DFT results

DFT (r2SCAN) predicts that monoclinic Ag1 Au1 Bi2 Cs4 (C2/m, no. 12) has a unit cell volume of 710.6 Å³ and a number of formula units Z of 2.
PBEsol+D3(BJ) predicts that cubic As1 F6 K1 Rb2 (Fm$\bar{3}$m, no. 225) has a unit cell volume (Z = 4) of 713.9 Å³.
SevenNet-0 (machine-learned potential) gives rhombohedral Ge1 Si7 Sn2 (R3m, no. 160) a unit cell volume (hexagonal axes) of 694.5 Å³ and a number of formula units Z of 3.
DFT (r2SCAN) predicts that tetragonal H6 Pt1 Sr2 (I4/mmm, no. 139) has a unit cell volume (18 atoms) of 227.2 Å³.
DFT (PBE) predicts that orthorhombic Ge2 Si2 Ti3 Zr1 (Pmmm, no. 47) has a unit cell volume (8 atoms) of 130.6 Å³.
PET-OMAD-S (machine-learned potential) predicts that rock-salt LuTe has a unit cell volume of 217.1 Å³ and a number of atoms in the cell of 8.
PET-OMat-S+D3(BJ) (machine-learned potential) gives orthorhombic Al4 As1 Sb3 (Fmm2, no. 42) a unit cell volume of 876.9 Å³ and a number of formula units Z of 4.
r²SCAN-L gives rhombohedral Ag1 Sn2 (R$\bar{3}$m, no. 166) a unit cell volume (hexagonal axes) of 235.7 Å³ and a number of formula units Z of 3.
MACE-MPA-0 (machine-learned potential) predicts that orthorhombic Ag6 Cu1 La4 Ni1 (Fmm2, no. 42) has a unit cell volume (48 atoms) of 1159 Å³ and a volume per atom of 24.15 Å³.
r²SCAN+rVV10 gives ScPtZn (Pnma) a unit cell volume of 204.2 Å³ and a number of atoms in the cell of 12.
PET-OMat-S (machine-learned potential) gives orthorhombic Mo3 Nb2 Si10 (Fmmm, no. 69) a unit cell volume (60 atoms) of 843.9 Å³.
DFT (r2SCAN) gives orthorhombic Cu1 Nb2 (Fmmm, no. 69) a unit cell volume of 191.0 Å³, a number of formula units Z of 4 and a volume per atom of 15.92 Å³.
Stillinger-Weber (force field) predicts that hexagonal CdTe has a unit cell volume of 135.9 Å³, a number of formula units Z of 2 and a volume per atom of 33.99 Å³.
r²SCAN+rVV10 predicts that monoclinic Au1 Br2 Tl1 (C2/m, no. 12) has a unit cell volume of 238.2 Å³, a number of formula units Z of 2 and a volume per atom of 29.78 Å³.
hybrid DFT (HSE06) predicts that hexagonal Ge1 Ta1 W1 (P$\bar{6}$2m, no. 189) has a unit cell volume of 142.7 Å³ and a number of atoms in the cell of 9.
DFT (PBEsol) predicts that Heusler MgNi$_2$Sb has a unit cell volume of 226.3 Å³, a number of formula units Z of 4 and a volume per atom of 14.14 Å³.